First-principles data

## SrCa₂LaRu [P4/mmm]
r²SCAN results
strontium site moment: 0.11 μB
ruthenium site moment: 0.16 μB

## ScZrMnCo₃ [R3m]
r²SCAN results
scandium site moment: -0.47 μB
zirconium site moment: -0.57 μB
manganese site moment: 2.92 μB
cobalt site moment: 1.44 μB